Calculated properties

compound  symmetry  theory  unit cell volume [Å³]  number of formula units Z
La<sub>5</sub>Pb<sub>3</sub>  P6<sub>3</sub>/mcm  DFT-PBE  568.2  2